DFT results

Calculations on trigonal SrZrTeO6 in P312, No. 149 with N12 yield a hole effective mass mh* harmonically averaged over directions of 5.364 mₑ, a GH of 43.16 GPa, a Young's modulus (Voigt–Reuss–Hill average) of 112.0 GPa, an elastic stiffness c11 of 213.1 GPa and an elastic stiffness c12 of 108.3 GPa.
Calculations on monoclinic C10H6O6 in C2/c, No. 15 (at 4.5 GPa) with rVV10 (remark: doubtful) yield a hole effective mass mh* harmonically averaged over directions of 1.730 mₑ.
Calculations on ZrOHBr in R3m with HSE06+D3 yield a hole effective mass mh* harmonically averaged over directions of 1.775 mₑ.
With DFT-PBEsol, we obtain for cubic rubidium potassium phosphide (RbK2P) in Fm-3m, No. 225 (remark: doubtful) a hole effective mass mh* harmonically averaged over directions of 1.012 mₑ.
Calculations on monoclinic yttrium lutetium tantalum oxide (YLuTa2O8) in C2, No. 5 with SCAN yield a hole effective mass mh* harmonically averaged over directions of 1.815 mₑ.
With HSE06+D3, we obtain for β-oxygen (-2% biaxial strain in the (0001) plane) (remark: doubtful) a hole effective mass mh* harmonically averaged over directions of 4.591 mₑ.
Calculations on trigonal Sn3PtS6Se2 in P3m1, No. 156 with r2SCAN+D3(BJ) yield a hole effective mass mh* harmonically averaged over directions of 1.632 mₑ.
Calculations on Sr2Ca2Bi2Se in I4/mmm with OFR2 yield a hole effective mass mh* harmonically averaged over directions of 0.212 mₑ and a median optical transition energy of 2.817 eV.
With vdW-DF2, we obtain for Ga2ScAlO6 in C2/m (on the lattice of Lu2ScAlO6) a hole effective mass mh* harmonically averaged over directions of 0.856 mₑ.
Calculations on monoclinic Ag2GaBiGeO6 in C2, No. 5 with mBEEF yield a hole effective mass mh* harmonically averaged over directions of 1.839 mₑ and a median optical transition energy of 6.435 eV.